Computed values

crystal & space group & functional & result \\
\hline
ordered BaI0.5Cl1.5 & Cm & r2SCAN+rVV10 & cell volume 827.7 Å³; number of atoms in the cell 24 \\
clausthalite (PbSe) & - & DFT (r2SCAN) & cell volume 235.8 Å³; number of formula units Z 4 \\
ScAg2Zn3 & P4/mmm & r2SCAN+rVV10 & cell volume 97.08 Å³; number of atoms in the cell 6; volume per atom 16.18 Å³ \\
Hg2STe & P63mc & Stillinger-Weber (force field) & cell volume 232.1 Å³; number of atoms in the cell 8; volume per atom 29.01 Å³ \\
Pb2SnSiP4 & I-4 & DFT (PBEsol) & cell volume 381.2 Å³; number of formula units Z 2 \\
ordered Cs0.5Na2.5Bi & P3m1 & PET-MAD-S 1.6+D3(BJ) (machine-learned potential) & cell volume (8 atoms) 285.4 Å³ \\
Cu2TlInS4 & I-4 & PET-OMat-S (machine-learned potential) & cell volume (Z = 2) 357.3 Å³ \\
rock-salt AgI & - & DFT (PBE) & cell volume 239.4 Å³; number of formula units Z 4; volume per atom 29.93 Å³ \\
Ba4PdGa & C2/c & DFT (r2SCAN) & cell volume 1000 Å³; number of atoms in the cell 24 \\
Ta3NiB5 & P-62c & DFT (r2SCAN) & cell volume 176.9 Å³; number of formula units Z 2 \\
RbIrS2 & R-3m & DFT-LDA & cell volume (hexagonal axes, 12 atoms) 238.3 Å³; volume per atom 19.86 Å³ \\
hexagonal Ga2S3 & - & MACE-MPA-0 (machine-learned potential) & cell volume (Z = 6) 689.8 Å³; volume per atom 22.99 Å³ \\
Tc2Fe4Ga2C & P4/mmm & DFT (r2SCAN) & cell volume (9 atoms) 112.0 Å³ \\
Au2Cu & Pnma & EAM (force field) & cell volume 178.2 Å³; number of formula units Z 4 \\
Os2VAl & Fm-3m & DFT (r2SCAN) & cell volume (Z = 4) 215.7 Å³; volume per atom 13.48 Å³ \\
HgSiBi2 & P3m1 & DFT (PBE) & cell volume (4 atoms) 144.7 Å³; volume per atom 36.17 Å³ \\
PbGe & F-43m & DFT-LDA & cell volume (8 atoms) 242.9 Å³; volume per atom 30.36 Å³ \\
CsVTeO6 & Imma & DFT (r2SCAN) & cell volume 504.7 Å³; number of atoms in the cell 36 \\
ReVS3Te & P3m1 & DFT-LDA & cell volume (Z = 1) 109.0 Å³ \\
Zr2Pt2GaBi & I-42d & DFT (r2SCAN) & cell volume (24 atoms) 512.4 Å³ \\
NiFeHfO5 & Cc & r2SCAN+U & cell volume (32 atoms) 354.2 Å³ \\
KLuMg6Se2S6 & R-3m & hybrid DFT (HSE06) & cell volume (hexagonal axes, Z = 3) 1158 Å³; volume per atom 24.12 Å³ \\
CsRbAuCl & F-43m & DFT (r2SCAN) & cell volume 568.2 Å³; number of formula units Z 4; volume per atom 35.51 Å³ \\
CoSO4 & I-4 & r2SCAN+U & cell volume 183.8 Å³; number of atoms in the cell 12; volume per atom 15.32 Å³ \\